DFT results

We ran hybrid DFT (HSE06) on monoclinic ordered Rb2Te0.5S0.5Se2 (Cm) (+1.6% (100) biaxial strain) and found that its calculated E_g (direct) is 1.787 eV. When rhombohedral InGeTe (R-3m) is calculated with Boltzmann equation in r2SCAN+rVV10 (remark: without scattering by electrons), the max/min LTC anisotropy at 300 K (DFT-r2SCAN + BTE) is 7.85, the minimum over directions of the lattice thermal conductivity (LTC) at 300 K using r²SCAN with a dispersion correction is 1.70 W/(m·K) and the isotropic average of the lattice thermal conductivity tensor at 300 K (Boltzmann transport, r2SCAN meta-GGA) is 9.48 W/(m·K). We ran r2SCAN with HSE06 band edges on the F_O defect in monoclinic Cr2GaRbO8 (C2/m) (Wyckoff 4i, x = 0.32, y = 0, z = 0.88, at equilibrium with the decomposition phases) (remark: further charges may be stable) and found that its midgap formation energy is 0.66 eV. We ran DFT (r2SCAN) on monoclinic Ca2Si5N8 (Cc) and found that its per-axis rms displacement of Ca atoms from equilibrium at 0 K is 0.050 angstrom, its per-axis rms displacement of Si atoms from equilibrium at 0 K is 0.039 angstrom and its per-axis rms displacement of N atoms from equilibrium at 0 K is 0.052 angstrom. When Bi4Se3(0001) (R-3m)/TaON(100) (P21/c) is calculated with r2SCAN+rVV10, the closest atomic contact across the interface is 2.85 angstrom and the interface dipole Δ is -0.76 eV. We ran DFT (r2SCAN) on the (10-11) surface of trigonal Li2ZrF6 (lithium hexafluorozirconate) (P-31m) (top layer F, then F) and found that its surface formation energy is 0.46 J/m². We ran r2SCAN with spin–orbit coupling on electrons in Cs2KRhF6 (Fm-3m) and found that its thermoelectric power (TEP) at 300 K with doping of 1e+18 per cubic centimetre is -727 μV K⁻¹, its thermoelectric power (TEP) at 300 K with doping of 1e+19 per cubic centimetre is -529 μV K⁻¹, its thermoelectric power (TEP) at 300 K with doping of 1e+20 per cubic centimetre is -332 μV K⁻¹ and its thermoelectric power (TEP) at 300 K with doping of 1e+21 per cubic centimetre is -141 μV K⁻¹. When the v_Sn× defect in stannite-type SnCdCu2Te4 (at the Sn-rich extreme) is calculated with r2SCAN+rVV10, the unrelaxed defect formation energy is 2.75 eV.